DFT results

Calculations on orthorhombic Mn$_{5}$Co$_{6}$Ge (No. 71) (double counting: fixed, kelvin: 600) with r2SCAN+DMFT at 600 K with a fixed double counting, paramagnetic yield an energy gap from paramagnetic DMFT of 0.0 eV, a largest long-lived local moment along one axis in paramagnetic DMFT of 3.25 μ_B and a largest DMFT instantaneous on-site magnetic moment (z component) of 3.48 μ_B.